Calculated properties

- Bi₁₆RhGe₁₆Te₄₇ (P1): r2SCAN+rVV10 unit cell volume 2663 Å³, number of atoms in the cell 80
- YRu (Pm3̄m): rev-vdW-DF2 unit cell volume 38.57 Å³, number of formula units Z 1
- Ba3Rh7In2 (R-3m): r²SCAN unit cell volume (hexagonal axes, Z = 3) 731.9 Å³
- HfO₂ (P4₂/nmc): LDA unit cell volume 63.52 Å³, number of atoms in the cell 6
- ordered In₀.₅Ga₀.₅As₀.₅Sb₀.₅ (Pm): PBE unit cell volume (8 atoms) 238.2 Å³, volume per atom 29.77 Å³
- SiAs₂S₅ (P2₁/c): r²SCAN cell volume V (32 atoms) 829.8 Å³, volume per atom 25.93 Å³
- BaAg₂Zn₂ (I4/mmm): r²SCAN cell volume 231.4 Å³, number of atoms in the cell 10
- Pd₂CdIn₅ (Amm2): r²SCAN cell volume 343.2 Å³, number of atoms in the cell 16, volume per atom 21.45 Å³
- Pd₄S (P4̄2₁c): PBEsol volume of the conventional unit cell (Z = 2) 144.8 Å³
- KTaSiO₅ (Pba2): r²SCAN conventional cell volume (64 atoms) 862.7 Å³
- CsLi₂Bi (P3̄m1): r2SCAN+rVV10 conventional cell volume (Z = 2) 255.0 Å³, volume per atom 31.88 Å³
- Li₂AcBS₄ (I4̄2m): PET-MAD-S 1.6 (machine-learned potential) unit cell volume (16 atoms) 303.7 Å³
- cubic Laves phase SrIr₂: PBEsol volume of the unit cell 445.9 Å³, number of formula units Z 8, volume per atom 18.58 Å³
- Sr3In2O6 (I4/mmm): r²SCAN volume of the unit cell (22 atoms) 347.9 Å³
- Li₂NiO₂ (Immm): PBEsol cell volume 91.56 Å³, number of formula units Z 2
- LiCdTi₂Al₂Ga₂ (Fmm2): MACE-MPA-0 (machine-learned potential) conventional cell volume (64 atoms) 1029 Å³
- B20 NiSi: PBEsol unit-cell volume 89.17 Å³, number of formula units Z 4, volume per atom 11.15 Å³
- Ga₂O₃ (Ia3̄): r²SCAN volume of the unit cell (Z = 16) 795.0 Å³
- V₅Sb₄ (I4/m): PBEsol unit cell volume 321.7 Å³, number of formula units Z 2
- PbCdSTe (I4̄m2): PBEsol unit cell volume 427.5 Å³, number of atoms in the cell 16
- SbNb₂VO₁₀ (Pm): SevenNet-0 (machine-learned potential) volume of the conventional unit cell 192.9 Å³, number of atoms in the cell 14
- Ag₃Bi₄O₁₂ (Im3̄): r2SCAN+rVV10 unit cell volume (Z = 2) 549.9 Å³
- A15 Ta₃Pt: HISS+SOC conventional cell volume (8 atoms) 136.6 Å³, volume per atom 17.08 Å³
- PbTiO2S (P4/mmm): r²SCAN volume of the conventional unit cell (5 atoms) 77.03 Å³